Simulation summary

Task: estimate the r2SCAN+rVV10 result for HgCdTe₂(001) [P-4m2] [zincblende (100)] with an YP(100) [Fm-3m] overlayer (remark: this method failed a lab check: work of separation).
Answer: work of separation (WoS) 0.501 J/m^2

Task: estimate the r2SCAN+rVV10 shifted to the HSE06 gap result for Cs₂NdTbS₄ (P-3m1, #164).
Answer: long-wavelength index of refraction 2.18, electronic dielectric constant 4.76, index of refraction n for 589 nm light 2.29, long-wavelength birefringence 0.064, birefringence at 589 nm 0.080 and Abbe number V_d 14